ScTi2In4 (space group I4/mmm)
functional: DFT-r2SCAN
maximum local spin magnetic moment μ_spin within a sphere: 0.90 Bohr magnetons